Computed values

DFT-HSE06 predicts that KAuCdS₂ (P2/c) has a longest distance from S to its first shell of neighbours of 2.620 Å.